Simulation summary

LiRuSc2 in Fm-3m
functional: r2SCAN+rVV10
volume of the unit cell: 274.6 Å³
number of formula units Z: 4

Hg4SeTe3 in R-3m
functional: SevenNet-0 (machine-learned potential)
unit-cell volume (hexagonal axes): 670.5 Å³
number of formula units Z: 3

Ag3Ti in I4/mmm
functional: TM
volume of the unit cell (Z = 2): 133.2 Å³

InGaPAs in R3m
functional: RPBE
volume of the conventional unit cell (hexagonal axes, 12 atoms): 310.5 Å³
volume per atom: 25.87 Å³